GaMoSbO6 [P42nm]
functional: DFT-r2SCAN
energy above the hull (EAH): 60 meV atom⁻¹
cohesion energy: 4.97 eV atom⁻¹
theoretical density: 6.42 g/cm3
DFT+SOC formation energy: -1.847 eV atom⁻¹

WH₂Br₆ [C2/c, No. 15]
functional: r2SCAN+U+rVV10
energy above the hull (EAH): 15 meV atom⁻¹
theoretical density: 4.63 g/cm3